Simulation summary

When NbRuIrCo (space group Pmmm) (-0.8% biaxial strain in the (001) plane) is calculated with MACE-MPA-0 (machine-learned potential), the lowest optical phonon at the zone centre (negative if imaginary) is 112.5 cm⁻¹.
We ran HSE06+D3(BJ) on Hf3Te2 (space group I4/mmm) and found that its formation energy is -0.78 eV/atom.